| compound | space group | theory | result |
|---|---|---|---|
| NiCoSe₄ | C2/m | r2SCAN+rVV10 | plasma frequency ω_p 3.80 eV; root mean square (RMS) electron velocity on the Fermi surface 5.39 ×10⁵ m/s; ρ_0λ product 19.9 ×10⁻¹⁶ Ω m²; smallest principal plasma frequency 2.96 eV; largest principal plasma frequency 4.25 eV; best-axis ρλ 15.8 ×10⁻¹⁶ Ω m² |
| UPdGa5 | P4/mmm | r2SCAN | plasma frequency ω_p 3.59 eV; root mean square (RMS) electron velocity on the Fermi surface 4.60 ×10⁵ m/s; ρ_0λ product 21.1 ×10⁻¹⁶ Ω m²; smallest principal plasma frequency 2.39 eV; largest principal plasma frequency 4.05 eV; best-axis ρλ 18.3 ×10⁻¹⁶ Ω m² |
| Sr₂AmVO₆ | Fm3̄m | r2SCAN | plasma frequency ω_p 1.19 eV; root mean square (RMS) electron velocity on the Fermi surface 1.96 ×10⁵ m/s; ρ_0λ product 70.3 ×10⁻¹⁶ Ω m²; spin polarization of the current 100 % |
| SrNi2P2 | I4/mmm | r2SCAN | plasma frequency ω_p 4.88 eV; root mean square (RMS) electron velocity on the Fermi surface 5.10 ×10⁵ m/s; ρ_0λ product 10.8 ×10⁻¹⁶ Ω m²; smallest principal plasma frequency 3.05 eV; largest principal plasma frequency 5.58 eV; best-axis ρλ 8.33 ×10⁻¹⁶ Ω m² |
| MoPd₃ | I4/mmm | r2SCAN | plasma frequency ω_p 5.05 eV; root mean square (RMS) electron velocity on the Fermi surface 4.67 ×10⁵ m/s; ρ_0λ product 9.53 ×10⁻¹⁶ Ω m²; smallest principal plasma frequency 3.10 eV; largest principal plasma frequency 5.78 eV; best-axis ρλ 7.40 ×10⁻¹⁶ Ω m² |
| Ag₂GaSnTe₄ | Fmm2 | r2SCAN+rVV10 | plasma frequency ω_p 2.42 eV; root mean square (RMS) electron velocity on the Fermi surface 5.52 ×10⁵ m/s; ρ_0λ product 49.8 ×10⁻¹⁶ Ω m²; smallest principal plasma frequency 0.77 eV; largest principal plasma frequency 3.96 eV; best-axis ρλ 19.1 ×10⁻¹⁶ Ω m² |
| Pd₅GeP | P4/mmm | r2SCAN | plasma frequency ω_p 4.23 eV; root mean square (RMS) electron velocity on the Fermi surface 5.08 ×10⁵ m/s; ρ_0λ product 15.1 ×10⁻¹⁶ Ω m²; smallest principal plasma frequency 4.12 eV; largest principal plasma frequency 4.45 eV; best-axis ρλ 15.0 ×10⁻¹⁶ Ω m² |
| Ba2AuGa3 | Fmmm | r2SCAN | plasma frequency ω_p 3.32 eV; root mean square (RMS) electron velocity on the Fermi surface 4.74 ×10⁵ m/s; ρ_0λ product 23.2 ×10⁻¹⁶ Ω m²; smallest principal plasma frequency 1.69 eV; largest principal plasma frequency 3.92 eV; best-axis ρλ 17.1 ×10⁻¹⁶ Ω m² |